Computed values

W15Te6Se10S14 (space group P-6), gap: HSE06, wavelength: 589, thickness: 500 | r2SCAN+rVV10 | calculated EP at the smallest direct gap 0.00 eV
zinc molybdate (space group P-1, no. 2) | r2SCAN meta-GGA | calculated EP at the smallest direct gap 0.06 eV
HgZn4Te5 (space group R3m, no. 160) | r2SCAN meta-GGA | calculated EP at the smallest direct gap 5.29 eV
Si6O11(C4H10N2)(OH)2 (space group C2/c, no. 15), gap: HSE06, wavelength: 589, thickness: 500 | r2SCAN meta-GGA | calculated EP at the smallest direct gap 0.00 eV
Tl4BaSe7 (space group P4212, no. 90) | r2SCAN+rVV10 | calculated EP at the smallest direct gap 0.26 eV